amorphous Zr60Ta23Ge17 oxide; r²SCAN+rVV10 (remark: a learned potential made the glass; this method failed its lab check; its conductivities tend to be low); vibrational thermal conductivity at 100 K in the Allen–Feldman model 0.423 W m-1 K-1; vibrational thermal conductivity at 150 K in the Allen–Feldman model 0.593 W m-1 K-1; vibrational thermal conductivity at 200 K in the Allen–Feldman model 0.715 W m-1 K-1; vibrational thermal conductivity at 250 K in the Allen–Feldman model 0.803 W m-1 K-1; vibrational thermal conductivity at 400 K in the Allen–Feldman model 0.948 W m-1 K-1; vibrational thermal conductivity at 500 K in the Allen–Feldman model 0.994 W m-1 K-1
a-Ta₀.₇₁Ge₀.₀₅Te₀.₂₄O₂.₃₅; r²SCAN+rVV10 (remark: a learned potential made the glass; this method failed its lab check; its conductivities tend to be low); vibrational thermal conductivity at 600 K in the Allen–Feldman model 0.719 W m-1 K-1
amorphous hafnium zirconium scandium oxynitride (Hf₀.₈₅Zr₀.₀₉Sc₀.₀₆O₀.₇₈₈N₀.₇₈₈); r²SCAN+rVV10 (remark: a learned potential made the glass; this method failed its lab check; its conductivities tend to be low); vibrational thermal conductivity at 600 K in the Allen–Feldman model 0.971 W m-1 K-1
a-Ti₀.₆₇W₀.₂₄Si₀.₀₉O₂.₂₄; r²SCAN+rVV10 (remark: a learned potential made the glass; this method failed its lab check; its conductivities tend to be low); vibrational thermal conductivity at 600 K in the Allen–Feldman model 0.959 W m-1 K-1
amorphous Sb32Ge25Ga13S30; r²SCAN+rVV10 (remark: a learned potential made the glass; this method failed its lab check; its conductivities tend to be low); vibrational thermal conductivity at 100 K in the Allen–Feldman model 0.166 W m-1 K-1; vibrational thermal conductivity at 150 K in the Allen–Feldman model 0.179 W m-1 K-1; vibrational thermal conductivity at 200 K in the Allen–Feldman model 0.185 W m-1 K-1; vibrational thermal conductivity at 250 K in the Allen–Feldman model 0.188 W m-1 K-1; vibrational thermal conductivity at 400 K in the Allen–Feldman model 0.192 W m-1 K-1; vibrational thermal conductivity at 500 K in the Allen–Feldman model 0.192 W m-1 K-1
a-Sn₀.₅₉Al₀.₂₂W₀.₁₉O₂.₀₈; r²SCAN+rVV10 (remark: a learned potential made the glass; this method failed its lab check; its conductivities tend to be low); vibrational thermal conductivity at 100 K in the Allen–Feldman model 0.377 W m-1 K-1; vibrational thermal conductivity at 150 K in the Allen–Feldman model 0.506 W m-1 K-1; vibrational thermal conductivity at 200 K in the Allen–Feldman model 0.597 W m-1 K-1; vibrational thermal conductivity at 250 K in the Allen–Feldman model 0.663 W m-1 K-1; vibrational thermal conductivity at 400 K in the Allen–Feldman model 0.773 W m-1 K-1; vibrational thermal conductivity at 500 K in the Allen–Feldman model 0.809 W m-1 K-1
amorphous In85Si15 oxide; r²SCAN+rVV10 (remark: a learned potential made the glass; this method failed its lab check; its conductivities tend to be low); vibrational thermal conductivity at 600 K in the Allen–Feldman model 0.799 W m-1 K-1